Calculated properties

Compound, Symmetry, Method, Remark, Result
CsCd4As3, P4/mmm, r²SCAN, -, unit-cell volume (Z = 1) 224.6 Å³
In2Ga2AlSb5, C2221, r²SCAN, -, conventional cell volume 1257 Å³; number of formula units Z 4; volume per atom 31.42 Å³
Ba2CuFe2F14, P-1, r2SCAN+U, -, volume of the conventional unit cell (76 atoms) 1087 Å³
La2Ni2Zn, C2/m, HSEsol, -, volume of the unit cell (10 atoms) 198.0 Å³; volume per atom 19.80 Å³
tetragonal SiS2, I-42d, optB88-vdW, -, cell volume (12 atoms) 261.6 Å³; volume per atom 21.80 Å³
BaIBr, F-43m, rVV10, -, cell volume 515.4 Å³; number of atoms in the cell 12
Ta3Mo2Rh, P4/mmm, SevenNet-l3i5 (machine-learned potential), -, unit cell volume (6 atoms) 100.1 Å³; volume per atom 16.68 Å³
ZrOSe, P4/nmm, r²SCAN, -, volume of the unit cell (Z = 2) 106.4 Å³
La9YSn2, P4/mmm, r²SCAN, -, unit cell volume (12 atoms) 406.0 Å³; volume per atom 33.83 Å³
CoNi7, Fm-3m, r²SCAN, -, cell volume (Z = 4) 338.2 Å³
Mg2Cd2S3Te, P3m1, GGA-PBEsol, -, volume of the unit cell (8 atoms) 206.7 Å³; volume per atom 25.84 Å³
CuPt, Pmma, r²SCAN, -, unit-cell volume (4 atoms) 53.84 Å³
Rb2AuCl, Cmcm, HSE, -, volume of the conventional unit cell 608.2 Å³; number of formula units Z 4
CdHg3Bi4As4, P3m1, MACE-MPA-0 (machine-learned potential), doubtful: it relaxed to a cell whose proportions differ from the given one's by over 8%, unit-cell volume (12 atoms) 366.0 Å³
Ga4Al3As6Sb, I-4m2, MACE-MPA-0 (machine-learned potential), -, volume of the conventional unit cell 682.8 Å³; number of formula units Z 2; volume per atom 24.39 Å³
CsTaNbSe4, Pmm2, r²SCAN, -, volume of the conventional unit cell (Z = 2) 392.1 Å³; volume per atom 28.01 Å³
CdMnSe2, R3m, MACE-MPA-0+D3(BJ) (machine-learned potential), -, "cell volume (hexagonal axes, 12 atoms) 323.2 Å³"
Na3LiB4O8, P1, GGA-PBEsol, -, cell volume 195.8 Å³; number of formula units Z 1
K6Ta5V5O28, Cm, r²SCAN, -, volume of the unit cell 1210 Å³; number of formula units Z 2
Pb5CdS3Te3, P3m1, r²SCAN, -, volume of the conventional unit cell (Z = 1) 352.7 Å³
Fr4Mg2SeS3, Cm, MS-PBEl, -, unit cell volume 756.7 Å³; number of atoms in the cell 20
Y2CSe, R-3m, r²SCAN, -, cell volume V (hexagonal axes) 242.5 Å³; number of formula units Z 3
HfZrTi2O8, I-4m2, SevenNet-0 (machine-learned potential), -, volume of the conventional unit cell 301.6 Å³; number of formula units Z 2; volume per atom 12.57 Å³
Ag6Cu3AlIn2, C2/m, r²SCAN, -, unit cell volume (Z = 2) 392.2 Å³